Calculated properties

Bi2Ge7Te10 (space group R3m) by r2SCAN+rVV10 → total magnetic moment 0.00 μB per formula unit
Pd2In3 (space group P-3m1) by DFT-r2SCAN → total magnetic moment 0.00 μB per formula unit
CuPtF6 (space group R-3) by DFT-HSE06 (remark: another spin order may be lower) → total magnetic moment 1.00 μB per formula unit
Hf2Co3NiSi4 (space group P-4m2) by PBEsol+SOC (remark: other calculations of this phase find no net moment) → total magnetic moment 0.54 μB per formula unit
CsMg2Se2Br (space group Pmc2_1) by r2SCANh → total magnetic moment 0.00 μB per formula unit
W2Re2S3Te5 (space group P3m1) by optB88-vdW → total magnetic moment 0.27 μB per formula unit
MgB2C2 (space group Pbcn) by DFT-r2SCAN → total magnetic moment 0.00 μB per formula unit
Sc2Ni (space group P-62m) by DFT-r2SCAN → total magnetic moment 0.00 μB per formula unit